{"compound": "SrScInO₄", "space_group": "Cmc2₁, no. 36", "method": "DFT (r2SCAN)", "static dielectric constant": 19}
{"compound": "Ba₂Cd₂As₃", "space_group": "C2/m, no. 12", "method": "r2SCAN and r2SCAN+rVV10", "static dielectric constant": 20}
{"compound": "vacancy-ordered double perovskite Cs₂PtCl₆", "system": "-0.8% uniaxial strain along [110]", "method": "DFT (PBEsol)", "static dielectric constant": 6}
{"compound": "double perovskite Ba₂InNbO₆", "method": "DFT (r2SCAN)", "static dielectric constant": 29, "observed": "Ba(In0.5Nb0.5)O3 (alloy): static permittivity 39 (ceramic, microwave frequency)"}
{"compound": "ordered Mg₀.₆Zn₀.₄Se", "space_group": "I-4m2, no. 119", "system": "+3% uniaxial strain along [110], other dimensions held", "method": "DFT (r2SCAN)", "static dielectric constant": 8}
{"compound": "Li₄(OH)₃Cl", "space_group": "P2₁/m, no. 11", "method": "DFT (r2SCAN)", "static dielectric constant": 5}
{"compound": "BaAsPN₄", "space_group": "Cc, no. 9", "method": "DFT (PBEsol)", "static dielectric constant": 12}
{"compound": "aeschynite-type YCrWO₆", "method": "r2SCAN+U and HSE06", "static dielectric constant": 17}
{"compound": "Al2GeTe", "space_group": "I-42d", "method": "r2SCAN and r2SCAN+rVV10", "static dielectric constant": 12}
{"compound": "Sn₂O(C₄O₄)·H₂O", "space_group": "C2/m, no. 12", "method": "r2SCAN and r2SCAN+rVV10", "static dielectric constant": 15}
{"compound": "RbZnBe₃F₉", "space_group": "P-6c2, no. 188", "method": "DFT (r2SCAN)", "static dielectric constant": 5}
{"compound": "Rb₂BaSn₂Te₄", "space_group": "C2/m, no. 12", "method": "DFT (PBEsol)", "remark": "doubtful", "static dielectric constant": 16}
{"compound": "Ba4OF6", "space_group": "P42/nmc", "method": "DFT (r2SCAN)", "static dielectric constant": 8}
{"compound": "MgGa2Te2Se2", "space_group": "C2", "method": "r2SCAN and r2SCAN+rVV10", "static dielectric constant": 10}
{"compound": "AgZnAsS4", "space_group": "I-4", "method": "DFT (r2SCAN)", "static dielectric constant": 9}
{"compound": "C₁₆H₂₀CoO₁₀", "space_group": "P-1, no. 2", "method": "r2SCAN+rVV10 and HSE06", "static dielectric constant": 4}
{"compound": "RbAuS", "space_group": "Cmcm, no. 63", "method": "r2SCAN and r2SCAN+rVV10", "static dielectric constant": 7}
{"compound": "CuAlAs₂", "space_group": "P-42₁m, no. 113", "method": "r2SCANh", "static dielectric constant": 14}
{"compound": "Al₄NP₂As", "space_group": "Pmm2, no. 25", "system": "-1% uniaxial strain along [001]", "method": "DFT (PBEsol)", "remark": "doubtful", "static dielectric constant": 13}